DFT results

KBi2 (Fd-3m) by r2SCAN+rVV10 => total magnetic moment 0.00 μB per formula unit